[optB86b-vdW] Br2CSc2 (R-3m): sliding barrier ΔE_slide = 0.92 meV/Å^2
[r2SCAN] Laves phase Bi2K: magnetic moment per atom = 0.0 μ_B/atom
[PBE] NbScSi2(100) surface (Pmn2_1), 3.7 Å thick: surface electron affinity χ = 4.1 eV
[r2SCAN+rVV10] LiScSe2 (P3m1): ΔHf = -1.8 eV atom⁻¹
[LDA] CdTe, (001) biaxial strain, ε∥ = +3%, ε⊥ = 0: minimum optical phonon frequency ω_min at the Γ point (imaginary modes negative) = 132.6 cm^-1
[rev-vdW-DF2] C3GeSiSn3 (P3m1), two-dimensional structure, 2L: cleavage energy = 0.5 J m⁻²
[PBE] CrO6VW (P-31c): theoretical density = 6.75 g/cm³, decomposition energy (negative if stable) = 74 meV per atom, E_coh per atom = 6.15 eV atom⁻¹, electronic density of states at the Fermi level N(EF) = 0.36 per eV per atom
[r2SCAN] ordered KTa0.5Nb0.5O3 (Cm): calculated energy gap = 2.6 eV; vs experimental value: KTa0.5Nb0.5O3 (alloy): band gap 3.6 eV